Calculated properties

Crystal & Symmetry & Case & Functional & Remark & Result \\
\hline
GaNiCoSc & F$\bar{4}$3m, cubic & - & r²SCAN & - & number of electrons in occupied 3d states per Sc atom 2.1; scandium 3d band centre (filled states only, Fermi level at zero) -2.37 eV; number of electrons in occupied 3d states per Co atom 7.9; cobalt 3d band centre (filled states only, Fermi level at zero) -2.07 eV; number of electrons in occupied 3d states per Ni atom 8.8; nickel 3d band centre (filled states only, Fermi level at zero) -2.14 eV \\
InCu$_3$La$_3$ & Cmcm, orthorhombic & - & r²SCAN & - & computed bandgap energy 0.00 eV \\
Al$_2$S$_2$IBr & Cm, monoclinic & shear strain of +2.4% between the [010] and [100] directions & PET-OMat-S+D3(BJ) (machine-learned potential) & - & min. optical phonon freq. at Γ (imag. as negative) 37.05 cm-1 \\
ZnAuMg & P$\bar{6}$2m, hexagonal & - & r²SCAN & - & atomic volume 17.7 Å^3/atom \\
CaB$_2$S$_4$ & Cc, monoclinic & - & r²SCAN & - & modulus of elasticity in shear 19.8 GPa; E-modulus 50.4 GPa; Poisson's ratio 0.28; D$_{calc}$ 2.37 g cm⁻³; inverse volume compressibility 36.2 GPa; universal anisotropic index 1.3 \\
Rb$_2$O$_2$H$_2$SeCl$_4$ & Cmc2$_1$, orthorhombic & - & r²SCAN & - & EFG V$_{zz}$ (Rb) -1.18 ×10²¹ V/m²; Rb-site field-gradient asymmetry parameter 0.59; absolute value of eQV_zz/h at the rubidium nucleus 3.80 MHz; maximum rubidium nuclear quadrupole resonance (NQR) frequency 2.01 MHz; EFG V$_{zz}$ (Se) -31.8 ×10²¹ V/m²; Se-site field-gradient asymmetry parameter 0.01 \\
PdCa$_2$Sr & Pnma, orthorhombic & - & r²SCAN & - & real relative permittivity (n² − k²) at 633 nm -8.4; imaginary part of the dielectric constant at a wavelength of 633 nm 6.7 \\
AsP2BrO8 & C2/m & - & r²SCAN & - & avg. Bader vol. (As) 5.4 Å³; avg. Bader vol. (P) 2.9 Å³; avg. Bader vol. (Br) 31.0 Å³; avg. Bader vol. (O) 14.5 Å³ \\
zinc blende ZnTe & - & migration of the O interstitial, neutral charge state & RPA+ on r²SCAN's orbitals & this method missed its lab check & three-dimensional diffusion barrier 0.94 eV \\
PbCs$_2$PoSe & P2$_1$/m, monoclinic & - & r²SCAN+rVV10 & - & distance between the nearest lead and selenium atoms 2.67 angstrom; distance between the nearest lead and polonium atoms 3.19 angstrom; distance between the nearest cesium and selenium atoms 3.50 angstrom \\
SnNa$_5$P$_3$ & P2$_1$/c, monoclinic & 300 K & r²SCAN & - & κ$_L$ along a 0.93 W/mK; κ$_{lat}$ (b axis) 0.75 W/mK; κ$_L$,c 0.72 W/mK \\
PaCsPo$_3$ & Pm$\bar{3}$m, cubic & - & r²SCAN+rVV10 & - & heat of formation -0.84 eV atom⁻¹ \\